We ran PET-OMat-S+D3(BJ) (machine-learned potential) on rhombohedral ZnSiN₂ (R3̄m, No. 166) and found that its unit cell volume (hexagonal axes) is 102.7 Å³, its number of atoms in the cell is 12 and its volume per atom is 8.555 Å³.
We ran r2SCAN+rVV10 on K2Si2S5 (R3) and found that its unit cell volume (hexagonal axes) is 1517 Å³ and its number of formula units Z is 6.
We ran MACE-MPA-0 (machine-learned potential) on PdSi (P213) and found that its volume of the conventional unit cell (8 atoms) is 113.2 Å³.
We ran PET-OMat-S (machine-learned potential) on TaVSi2Sb2 (P4mm) and found that its cell volume V is 105.2 Å³ and its number of formula units Z is 1.
We ran HSEsol on schreibersite (Fe₃P) and found that its volume of the unit cell is 370.6 Å³, its number of formula units Z is 8 and its volume per atom is 11.58 Å³.
When tetragonal PbSi₉ (I4̄m2, No. 119) is calculated with DFT (PBEsol), the volume of the conventional unit cell is 432.2 Å³ and the number of formula units Z is 2.
We ran LAK on α-CaB₄O₇ and found that its cell volume V (96 atoms) is 954.2 Å³ and its volume per atom is 9.940 Å³.
We ran DFT (r2SCAN) on tetragonal SnIrTh (P4/nmm, No. 129) and found that its cell volume (6 atoms) is 146.8 Å³ and its volume per atom is 24.47 Å³.